Calculated properties

| Formula | Symmetry | Method | Phonon mean-free-path at a normalised accumulated thermal conductivity of 0.5 at room temperature (Peierls–Boltzmann equation, r²SCAN) [nm] | Four-phonon scattering rate of heat-carrying phonons normalized to their total rate at room temperature (Boltzmann equation, r2SCAN functional) [%] |
|---|---|---|---|---|
| CuMn₄GaS₈ | F4̄3m, no. 216 | r2SCAN | 67.3 | 7.0 |